Calculated properties

When Cs₄PdAu₂H₁₂ (space group P4/mmm) is calculated with r2SCAN+rVV10, the orientation-averaged dn/dp is 66.06 10⁻³ per GPa, the maximum stress-optic constant C is 111.9 per TPa, the maximum M_2 (longitudinal acoustic mode) is 295.2 10⁻¹⁵ s³/kg and the Brillouin figure (n⁷p²/ρv)_max is 1191.9 10⁻⁹ m² s/kg.

When CsTlSeS₂ (space group Cc) is calculated with r2SCAN+rVV10, the orientation-averaged dn/dp is 88.27 10⁻³ per GPa, the maximum stress-optic constant C is 100.75 per TPa, the maximum M_2 (longitudinal acoustic mode) is 470.8 10⁻¹⁵ s³/kg and the Brillouin figure (n⁷p²/ρv)_max is 3816.9 10⁻⁹ m² s/kg.

When ordered Hg₀.₃Zn₀.₇Cl₂ (space group C2) is calculated with r2SCAN+rVV10, the orientation-averaged dn/dp is 47.25 10⁻³ per GPa, the maximum M_2 (longitudinal acoustic mode) is 99.97 10⁻¹⁵ s³/kg and the Brillouin figure (n⁷p²/ρv)_max is 750.4 10⁻⁹ m² s/kg.

When SrSn₂Cl₆ (space group P2₁2₁2₁) is calculated with r2SCAN+rVV10, the orientation-averaged dn/dp is 49.27 10⁻³ per GPa, the maximum stress-optic constant C is 18.02 per TPa, the maximum M_2 (longitudinal acoustic mode) is 93.59 10⁻¹⁵ s³/kg and the Brillouin figure (n⁷p²/ρv)_max is 1135 10⁻⁹ m² s/kg.

When K3OI (space group Pm-3m) is calculated with r2SCAN+rVV10, the orientation-averaged dn/dp is 6.01 10⁻³ per GPa, the maximum stress-optic constant C is 3.2 per TPa, the maximum M_2 (longitudinal acoustic mode) is 0.81 10⁻¹⁵ s³/kg and the Brillouin figure (n⁷p²/ρv)_max is 20.6 10⁻⁹ m² s/kg.

When BaAsS₃ (space group P2₁/c) is calculated with r2SCAN+rVV10, the orientation-averaged dn/dp is 46.80 10⁻³ per GPa, the maximum stress-optic constant C is 31.26 per TPa, the maximum M_2 (longitudinal acoustic mode) is 104.3 10⁻¹⁵ s³/kg and the Brillouin figure (n⁷p²/ρv)_max is 2134.9 10⁻⁹ m² s/kg.

When Li₂PdH₄ (space group Cmce) is calculated with DFT-r2SCAN, the orientation-averaged dn/dp is 188.99 10⁻³ per GPa, the maximum stress-optic constant C is 339.92 per TPa, the maximum M_2 (longitudinal acoustic mode) is 1367.92 10⁻¹⁵ s³/kg and the Brillouin figure (n⁷p²/ρv)_max is 56292.4 10⁻⁹ m² s/kg.

We ran DFT-r2SCAN on LuBi2O4Cl (space group P4/mmm) and found that its orientation-averaged dn/dp is 10.25 10⁻³ per GPa, its maximum stress-optic constant C is 9.87 per TPa and its maximum M_2 (longitudinal acoustic mode) is 14.8 10⁻¹⁵ s³/kg.

When RbNaS (space group P4/nmm) is calculated with r2SCAN+rVV10, the orientation-averaged dn/dp is 5.34 10⁻³ per GPa, the maximum stress-optic constant C is 9.01 per TPa, the maximum M_2 (longitudinal acoustic mode) is 2.10 10⁻¹⁵ s³/kg and the Brillouin figure (n⁷p²/ρv)_max is 65.9 10⁻⁹ m² s/kg.

When KNa₂Nb₃O₉ (space group P3c1) is calculated with r2SCAN+rVV10, the orientation-averaged dn/dp is 8.22 10⁻³ per GPa, the maximum stress-optic constant C is 79 per TPa, the maximum M_2 (longitudinal acoustic mode) is 17.87 10⁻¹⁵ s³/kg and the Brillouin figure (n⁷p²/ρv)_max is 1205.7 10⁻⁹ m² s/kg.

When Na₆CdO₄ (space group P4₂/nmc) is calculated with DFT-r2SCAN, the orientation-averaged dn/dp is -4.57 10⁻³ per GPa, the maximum stress-optic constant C is 7.51 per TPa, the maximum M_2 (longitudinal acoustic mode) is 1.75 10⁻¹⁵ s³/kg and the Brillouin figure (n⁷p²/ρv)_max is 48.5 10⁻⁹ m² s/kg.

We ran r2SCAN+rVV10 on Cs₂HfI₆ (space group P3̄m1) and found that its orientation-averaged dn/dp is 87.85 10⁻³ per GPa, its maximum stress-optic constant C is 47.6 per TPa, its maximum M_2 (longitudinal acoustic mode) is 259.41 10⁻¹⁵ s³/kg and its Brillouin figure (n⁷p²/ρv)_max is 1472.9 10⁻⁹ m² s/kg.

We ran DFT-r2SCAN on Hg₃V₂O₈ (space group P2₁/c) and found that its orientation-averaged dn/dp is 30.48 10⁻³ per GPa, its maximum stress-optic constant C is 34.22 per TPa, its maximum M_2 (longitudinal acoustic mode) is 61.95 10⁻¹⁵ s³/kg and its Brillouin figure (n⁷p²/ρv)_max is 834.5 10⁻⁹ m² s/kg.

When RbPbBr₃ (space group R3̄) is calculated with r2SCAN+rVV10, the orientation-averaged dn/dp is 52.92 10⁻³ per GPa, the maximum M_2 (longitudinal acoustic mode) is 117.1 10⁻¹⁵ s³/kg and the Brillouin figure (n⁷p²/ρv)_max is 822.8 10⁻⁹ m² s/kg.

When spinel CdRh₂O₄ is calculated with DFT-r2SCAN, the orientation-averaged dn/dp is -5.21 10⁻³ per GPa, the maximum stress-optic constant C is 29.01 per TPa, the maximum M_2 (longitudinal acoustic mode) is 26.02 10⁻¹⁵ s³/kg and the Brillouin figure (n⁷p²/ρv)_max is 119.7 10⁻⁹ m² s/kg.

When BaBiO₂Cl (space group Cmcm) is calculated with r2SCAN+rVV10, the orientation-averaged dn/dp is 15.24 10⁻³ per GPa, the maximum stress-optic constant C is 10.1 per TPa, the maximum M_2 (longitudinal acoustic mode) is 15.7 10⁻¹⁵ s³/kg and the Brillouin figure (n⁷p²/ρv)_max is 264 10⁻⁹ m² s/kg.